Computed values

AmTaO$_{2}$N [Ama2, orthorhombic] | r2SCAN | total magnetic moment: 0.00 μB/formula unit
AcCuTeO6 [P312] | N12-SX (remark: other calculations of this phase find no net moment) | total magnetic moment: 2.00 μB/formula unit
Fe$_{6}$AlSnC$_{2}$ [Fm$\bar{3}$m, cubic] | HSE06 (remark: another spin order may be lower) | total magnetic moment: 12.92 μB/formula unit
HfNiRhIr [Pmmm, orthorhombic] | r2SCAN | total magnetic moment: 0.43 μB/formula unit
Rb$_{2}$CuSbSe$_{4}$ [P2$_{1}$/m, monoclinic] | r2SCAN | total magnetic moment: 0.00 μB/formula unit
HgZnTe$_{2}$ [Pna2$_{1}$, orthorhombic] | HSE06 | total magnetic moment: 0.00 μB/formula unit
Eu6O5Br4 [P-4m2] | PBE | total magnetic moment: 39.92 μB/formula unit
Mn$_{2}$PdAl$_{2}$B$_{2}$ [Cmmm, orthorhombic] | r2SCAN | total magnetic moment: 0.00 μB/formula unit
Ru$_{5}$Co$_{4}$Ni [P4/m, tetragonal] | TM (remark: doubtful; another spin order may be lower) | total magnetic moment: 4.36 μB/formula unit
LaNiN$_{3}$ [C2/m, monoclinic] | r2SCAN | total magnetic moment: 0.00 μB/formula unit
RbPdF3 [Pm-3m] | HSE06 | total magnetic moment: 0.00 μB/formula unit
Na$_{5}$Sn$_{2}$ [R$\bar{3}$m, rhombohedral] | r2SCAN | total magnetic moment: 0.00 μB/formula unit
Y$_{7}$Cu$_{16}$TcO$_{32}$ [C2, monoclinic] | r²SCAN+U (remark: the magnetic order is undecided) | total magnetic moment: 0.00 μB/formula unit
CoCuAuNi$_{2}$ [P4mm, tetragonal] | r2SCAN (remark: another spin order may be lower) | total magnetic moment: 2.92 μB/formula unit
Ca$_{4}$MgO$_{5}$ [C2/m, monoclinic] | r2SCAN | total magnetic moment: 0.00 μB/formula unit
Ba$_{2}$LaSbO$_{6}$ [C2/m, monoclinic] | r2SCAN | total magnetic moment: 0.00 μB/formula unit
NiPo [P6$_{3}$/mmc, hexagonal] | r2SCAN | total magnetic moment: 0.00 μB/formula unit
K$_{3}$ScV$_{2}$O$_{8}$ [P$\bar{3}$m1, trigonal] | r2SCAN | total magnetic moment: 0.00 μB/formula unit
Cs$_{4}$MnS$_{4}$ [P$\bar{1}$, triclinic] | r2SCAN | total magnetic moment: 0.00 μB/formula unit
Fe$_{3}$IrF$_{12}$ [R$\bar{3}$c, rhombohedral] | r²SCAN+U | total magnetic moment: 0.00 μB/formula unit
NaZnSnSb [P6$_{1}$, hexagonal] | r2SCAN | total magnetic moment: 0.00 μB/formula unit
BaFe2Se3 [Pnma] | HSEsol (remark: in its own antiferromagnetic order) | total magnetic moment: 0.00 μB/formula unit
defect chalcopyrite HgIn$_{2}$Te$_{4}$ | r²SCAN+rVV10 | total magnetic moment: 0.00 μB/formula unit
CsGd3Cu2O6 [R-3m] | r²SCAN+U+rVV10 | total magnetic moment: 0.00 μB/formula unit